When orthorhombic Fe4Ni5 (space group Immm) is calculated with MACE-MPA-0 (machine-learned potential), the cell volume is 206.5 Å³ and the number of formula units Z is 2.
When orthorhombic TaMo (space group Cmmm) is calculated with r²SCAN, the cell volume is 66.72 Å³ and the number of atoms in the cell is 4.
We ran r²SCAN+rVV10 on cubic Li4InGa3O8 (space group P4332) and found that its cell volume is 591.4 Å³ and its number of formula units Z is 4.
When cubic LiTiRuAs (space group F-43m) is calculated with LDA, the cell volume is 207.4 Å³ and the number of atoms in the cell is 16.
When monoclinic Pd2PtC2 (space group C2) is calculated with r²SCAN, the cell volume (Z = 4) is 250.6 Å³.
When tetragonal NOClF4 (space group I4cm) is calculated with r²SCAN+D4, the cell volume is 391.2 Å³, the number of atoms in the cell is 28 and the volume per atom is 13.97 Å³.
We ran r²SCAN+U on tetragonal LiMgNiFeO4 (space group I-4m2) and found that its cell volume (16 atoms) is 144.3 Å³.
We ran HSE06 on monoclinic Zr2NbCN (space group C2) and found that its cell volume is 278.2 Å³ and its number of atoms in the cell is 20.
We ran r²SCAN on cubic Hf4IrRh3As4 (space group P-43m) and found that its cell volume (12 atoms) is 221.4 Å³.
When monoclinic CrSeO4 (space group Pm) is calculated with r²SCAN, the cell volume is 147.2 Å³ and the number of atoms in the cell is 12.
We ran r²SCAN+rVV10 on rhombohedral C (space group R-3m) and found that its cell volume (hexagonal axes, 12 atoms) is 107.0 Å³ and its volume per atom is 8.918 Å³.
We ran LAK on trigonal ordered Hg0.5Cd0.5Se0.25Te0.75 (space group P3m1) and found that its cell volume is 289.5 Å³ and its number of atoms in the cell is 8.
When trigonal Sc2HfN3 (space group P-3m1) is calculated with r²SCAN, the cell volume (Z = 1) is 68.60 Å³.
When Hf4N2AsTe (space group P-6m2) is calculated with HSEsol, the cell volume is 125.4 Å³ and the number of atoms in the cell is 8.
When Ca2Sc3O6 (space group C2/m) is calculated with MACE-MPA-0 (machine-learned potential), the cell volume is 293.8 Å³ and the number of formula units Z is 2.
We ran r²SCAN on triclinic NaAlSn2F8 (space group P-1) and found that its cell volume (12 atoms) is 182.2 Å³.
We ran r²SCAN on Ag3TaF8 (space group C2/c) and found that its cell volume (48 atoms) is 656.6 Å³.
When trigonal Ga2Al2NAs3 (space group P3m1) is calculated with PBEsol, the cell volume is 154.6 Å³ and the number of atoms in the cell is 8.
When HfFe5 (space group F-43m) is calculated with r²SCAN+rVV10, the cell volume is 316.4 Å³ and the number of atoms in the cell is 24.
We ran r²SCAN+U on orthorhombic Ti2O3 (space group Pnma) and found that its cell volume (Z = 4) is 211.2 Å³ and its volume per atom is 10.56 Å³.
When rhombohedral PdBi (space group R3) is calculated with r²SCAN, the cell volume (hexagonal axes, 24 atoms) is 526.6 Å³ and the volume per atom is 21.94 Å³.
We ran PET-OMat-S (machine-learned potential) on trigonal In5ScN6 (space group P31m) and found that its cell volume is 190.2 Å³ and its number of atoms in the cell is 12.
We ran CHGNet 0.3.0+D3(BJ) (machine-learned potential) on monoclinic K2PdHg2Cl8 (space group C2/m) (remark: doubtful: it relaxed to a cell whose proportions differ from the given one's by over 8%) and found that its cell volume is 677.8 Å³ and its number of atoms in the cell is 26.
We ran LDA+U on cubic Mg3Lu (space group Fm-3m) and found that its cell volume is 356.3 Å³ and its number of atoms in the cell is 16.
When hcp Sr is calculated with PET-OMat-S (machine-learned potential), the cell volume is 109.7 Å³ and the number of atoms in the cell is 2.
When tetragonal SiSe2 (space group I-42d) is calculated with PBE, the cell volume is 329.7 Å³ and the number of atoms in the cell is 12.
When tetragonal MnNi6Al (space group P4/mmm) is calculated with PBEsol, the cell volume (Z = 1) is 86.56 Å³.
We ran rev-vdW-DF2 on monoclinic In2Ga4Te3SSe2 (space group Cm) and found that its cell volume (24 atoms) is 702.7 Å³.
We ran PET-MAD-S 1.6 (machine-learned potential) on rock-salt MgO and found that its cell volume is 74.23 Å³ and its number of formula units Z is 4.
We ran r²SCAN on orthorhombic SrMgF4 (space group Cmc21) and found that its cell volume is 318.5 Å³ and its number of formula units Z is 4.
When tetragonal Ra2CrWO6 (space group I4/mmm) is calculated with r²SCAN+U+rVV10, the cell volume (Z = 2) is 282.6 Å³.
When hexagonal SrCl2 (space group P63/mmc) is calculated with HSE06+D3, the cell volume (6 atoms) is 149.7 Å³ and the volume per atom is 24.96 Å³.